We ran r²SCAN on K3Tl3SnO8 (space group R-3m) (at 300 K) and found that its lattice contribution to the thermal conductivity parallel to a is 3.8 W/mK, its lattice thermal conductivity along the b axis is 3.8 W/mK and its κ_ph ∥ c is 2.0 W/mK.

When Ni2CuSi (space group I4/mmm) is calculated with r²SCAN (remark: without LO-TO splitting), the highest-frequency Γ mode without LO–TO splitting is 313 cm^-1.

When CoNi2Pt (space group I4/mmm) is calculated with r²SCAN, the 3d-projected electron count per Co site in the occupied bands is 7.7, the Co 3d-band center vs. E_F (occupied states) is -2.70 eV, the 3d-projected electron count per Ni site in the occupied bands is 8.8, the Ni 3d-band center vs. E_F (occupied states) is -2.28 eV, the 5d-projected electron count per Pt site in the occupied bands is 9.0 and the Pt 5d-band center vs. E_F (occupied states) is -4.15 eV.

We ran r²SCAN on CaY7 (space group Fm-3m) and found that its Ca 3d PDOS at E_F (states/eV/Ca atom) is 0.39 and its Y 4d PDOS at E_F (states/eV/Y atom) is 0.93.

When CsCl-type NiAl is calculated with r²SCAN, the ε_2 at 0.5 eV excluding the intraband (Drude) term is 4.2, the ε_2 at 0.75 eV excluding the intraband (Drude) term is 1.4, the ε_2 at 1 eV excluding the intraband (Drude) term is 1.2, the ε_2 at 1.25 eV excluding the intraband (Drude) term is 3.1, the ε_2 at 1.5 eV excluding the intraband (Drude) term is 3.7 and the ε_2 at 2 eV excluding the intraband (Drude) term is 6.0.

We ran r²SCAN on Sc5Ga (space group Cmmm) and found that its electronic density of states at the Fermi level N(E_F) is 0.55 per eV per atom.

When ZrTaN (space group P4/nmm) is calculated with PBEsol+SOC, the electron-phonon coupling parameter λ_ep is 0.47, the proportion of the total e-ph coupling strength λ carried by the three lowest-lying branches is 30 %, the critical temperature for superconductivity is 1.1 K, the anisotropic superconducting transition temperature is 2.8 K, the Tc (McMillan) is 1.4 K and the Tc (Allen-Dynes) is 1.4 K.

When Fe5BGe2 (space group I4/mcm) (+2% biaxial strain in the (100) plane) is calculated with PBEsol+DMFT, the calculated band-gap energy is 0.00 eV.

In experiments on Ni3Al (Pm-3m), the formation enthalpy is -153 kJ/mol (298 K, Knudsen effusion mass spectrometry). We ran r²SCAN on gamma′-Ni3Al (space group Pm-3m) and found that its enthalpy of formation is -0.42 eV per atom.

We ran r²SCAN on La8MgGa2 (space group Immm) and found that its plasma frequency is 2.38 eV, its root-mean-square Fermi velocity is 2.31 ×10⁵ m/s, its bulk resistivity × electron mean free path is 22.1 ×10⁻¹⁶ Ω m², its minimum unscreened plasma frequency is 2.26 eV, its highest plasma frequency ω_p in any direction is 2.44 eV and its product of resistivity and electron mean free path along the most favourable axis is 20.4 ×10⁻¹⁶ Ω m².

When conduction electrons in YBiO3 (space group C2/m) is calculated with HSE06+SOC, the Seebeck coefficient at room temperature and a carrier concentration of 1e+18 cm⁻³ is -540 uV/K, the Seebeck coefficient at room temperature and a carrier concentration of 1e+19 cm⁻³ is -343 uV/K, the Seebeck coefficient at room temperature and a carrier concentration of 1e+20 cm⁻³ is -160 uV/K and the Seebeck coefficient at room temperature and a carrier concentration of 1e+21 cm⁻³ is -47 uV/K.

When Cu3Mn(PO4)4 (space group Pm) is calculated with r2SCAN+U, the fully spin-polarised energy range at the top of the valence band is 0.07 eV and the conduction band edge splitting ΔE_c between spin channels is 0.04 eV.